First-principles data

Au1 Ga1 S3 Zn1 (P1) was studied in r2SCAN+rVV10, where its unit cell volume (6 atoms) equals 123.0 Å³ and its volume per atom equals 20.50 Å³. Ni4 Rh1 W1 (C2/m) was studied in r2SCAN, where its unit cell volume (12 atoms) equals 142.3 Å³. CsCl-type CsAu (Pm-3m) was studied in CHGNet 0.3.0 (machine-learned potential), where its unit cell volume equals 85.83 Å³ and its number of formula units Z equals 1. O6 Sn1 Sr2 Zr1 (C2/m) was studied in PBE, where its volume of the conventional unit cell (20 atoms) equals 283.9 Å³.